Simulation summary

Q: What does r2SCAN give for MgMnPd2 (P4/mmm)?
A: The density is 7.92 g/cm³.

Q: What does r2SCAN give for Mn₃FeGe₂ (Cm, no. 8)?
A: The density is 7.39 g/cm³, the cohesive energy is 3.76 eV/atom and the states at Fermi level is 0.426 per eV per atom.

Task: estimate the r2SCAN+U result for FeSbO₄ (P2₁/c, no. 14).
Answer: density 6.01 g/cm³ and energy above competing phases -81 meV/atom
When FeSbO4 (rutile, P42/mnm) is measured, the density is 6 g/cm³ (powder).

Q: What does r2SCAN+U give for Cu₂MoO₄ (R3̄, no. 148)?
A: The density is 4.66 g/cm³ and the energy above competing phases is 37 meV/atom.

Q: What does r2SCAN give for Mn₂Si₃O₈ (P4̄, no. 81)?
A: The density is 3.02 g/cm³, the energy above competing phases is 40 meV/atom and the cohesive energy is 5.98 eV/atom.

Task: estimate the r2SCAN result for PdInO₂ (R3̄m, no. 166).
Answer: density 7.514 g/cm³, mean distance to the nearest neighbour 2.053 Å, lattice constant a 3.222 Å, lattice constant c 18.68 Å and mean distance from the In site to its 6 nearest neighbours 2.158 Å

Q: What does a learned potential give for amorphous Si91Ti9 oxynitride with 37% N?
A: The density is 2.654 g/cm³, the number density is 77.238 atoms/nm³ and the mean coordination of the cations is 4.045.

Task: estimate the r2SCAN+U result for BaMnAlF₇ (C2/c, no. 15).
Answer: density 4.53 g/cm³ and energy above competing phases -5 meV/atom